First-principles data

1. BaScCuTe3 in P21/m: DFT-HSE06 unit cell volume 368.9 Å³, number of formula units Z 2
2. CdO4Sn3 in Pmm2: r2SCAN+rVV10 unit cell volume 133.7 Å³, number of formula units Z 1
3. ScCuSe2 in C2/m: DFT-PBEsol unit cell volume (16 atoms) 318.9 Å³
4. NaAs in P212121: DFT-PBEsol conventional cell volume 381.9 Å³, number of formula units Z 8
5. Cu2IrMg3 in P-3m1: DFT-PBEsol conventional cell volume (12 atoms) 178.2 Å³, volume per atom 14.85 Å³
6. Hg3S4Zn in Amm2: BEEF-vdW volume of the conventional unit cell 434.1 Å³, number of formula units Z 2, volume per atom 27.13 Å³
7. CNTa4 in C2/m: DFT-r2SCAN unit-cell volume 162.9 Å³, number of formula units Z 2
8. Fe5Ni3Pt2 in R-3m: DFT-PBE volume of the unit cell (hexagonal axes, 30 atoms) 383.3 Å³
9. LuY2Fe3Co6 in R-3m: SevenNet-0 (machine-learned potential) conventional cell volume (hexagonal axes) 525.6 Å³, number of atoms in the cell 36
10. Cu3In2Pd2 in C2/m: MACE-MPA-0 (machine-learned potential) cell volume 218.7 Å³, number of atoms in the cell 14
11. GaNb14W in P4/mmm: DFT-r2SCAN unit cell volume 283.4 Å³, number of atoms in the cell 16, volume per atom 17.71 Å³
12. AlIr2SrTa in I-4m2: DFT-r2SCAN unit cell volume (Z = 2) 200.8 Å³, volume per atom 20.08 Å³
13. AlIn2O6Sc in R3: PET-OMAD-S (machine-learned potential) volume of the unit cell (hexagonal axes, 30 atoms) 336.8 Å³
14. CHf3N2 in I4/mmm: DFT-PBEsol unit-cell volume 140.3 Å³, number of atoms in the cell 12
15. Al2Ga3N3P2 in R3m: PET-MAD-S 1.6 (machine-learned potential) unit-cell volume (hexagonal axes) 430.2 Å³, number of atoms in the cell 30
16. HfSi in P63/mmc: PET-OMat-S (machine-learned potential) cell volume V (Z = 2) 80.36 Å³
17. Cd4SSeTe2 in Pm: DFT-PBEsol unit cell volume 241.1 Å³, number of atoms in the cell 8
18. AlAsIn4P4 in R3m: DFT-r2SCAN unit cell volume (hexagonal axes, 30 atoms) 753.8 Å³
19. CLu4S2 in Cmmm: DFT-r2SCAN volume of the conventional unit cell 287.2 Å³, number of atoms in the cell 14
20. CsAg2VTe4 in Pma2: DFT-PBE volume of the conventional unit cell 649.0 Å³, number of formula units Z 2
21. FSbSr2 in I-42d: DFT-r2SCAN unit-cell volume (16 atoms) 464.0 Å³, volume per atom 29.00 Å³
22. CuS7SiY3 in P63: DFT-r2SCAN unit cell volume (24 atoms) 482.9 Å³
23. Rb3PmHo2Se6 in C2/m: r2SCAN+rVV10 unit cell volume (24 atoms) 728.9 Å³
24. Al3Cu2Y in P6/mmm: DFT (LDA) cell volume V (Z = 1) 94.59 Å³, volume per atom 15.77 Å³
25. CaS4Ti2 in P2/m: GFN1-xTB (tight binding) (remark: doubtful: it relaxed to a cell whose proportions differ from the given one's by over 8%) cell volume V (Z = 1) 111.2 Å³, volume per atom 15.89 Å³
26. In2Al2N3P in Pmm2: PET-OMAD-S (machine-learned potential) unit cell volume (Z = 1) 118.8 Å³, volume per atom 14.85 Å³
27. AsCoO4 in Cmmm: DFT-r2SCAN volume of the conventional unit cell (12 atoms) 106.4 Å³, volume per atom 8.870 Å³
28. PSSc2 in P4/mmm: TM unit cell volume (4 atoms) 71.87 Å³
29. S10Sn3Te2 in C2/m: r2SCAN+rVV10 unit cell volume (30 atoms) 715.8 Å³
30. Ba2CoO6Sr in P-1: r2SCAN+U conventional cell volume (Z = 2) 337.0 Å³, volume per atom 16.85 Å³
31. Ge2HfPd in P4/mmm: DFT-HSE06 unit cell volume 66.83 Å³, number of formula units Z 1
32. Na3Pm2YSe6 in C2/m: r2SCAN+rVV10 unit cell volume 625.0 Å³, number of formula units Z 2